Calculated properties

| Crystal | Space group | Theory | Remark | Result |
|---|---|---|---|---|
| BaLu2MgO5 | Immm, #71 | r²SCAN | - | magnetic moment 0.00 μB/formula unit |
| LiNa2Pt3 | R-3m, #166 | GGA-PBE | - | total spin moment per formula unit 0.00 μB |
| RhSnTm | P-62m, #189 | r²SCAN | 4f moments left out | net magnetic moment 0.00 μB per formula unit |
| Fe2NiSe4 | C2/m, #12 | GGA-PBEsol | other calculations of this phase find no net moment | magnetic moment 1.23 μB/formula unit |
| O3SbSc | R-3, #148 | vdW-DF-cx | - | total spin moment per formula unit 0.00 μB |
| Al2CrCuS8Ti2 | Cm, #8 | r²SCAN | - | total spin moment per formula unit 0.00 μB |
| HgSb4Sn2Zn | I-4, #82 | r2SCAN+rVV10 | - | magnetic moment per formula unit 0.00 μB |
| Li3Ag2 | P4/mmm | r2SCAN+rVV10 | - | net magnetic moment 0.00 μB per formula unit |